DFT results

Ba2CaSe3 (space group P-3m1), constrained to the Ba2CaS3 lattice
functional: DD-RSH-CAM
calculated smallest direct gap: 3.362 eV

Sc4C3 (space group I-43d), under biaxial strain of -2.4% in the (110) plane
functional: GLLB-SC
calculated smallest direct gap: 0.985 eV

lutetium trifluoride (space group Pm-3m), uniaxial [001] strain of +2.4%
functional: HSE06@PBE
calculated smallest direct gap: 9.510 eV

In2BP3 (space group I-4m2), uniaxial [001] strain of -3%
functional: DFT-HSE06
calculated smallest direct gap: 1.011 eV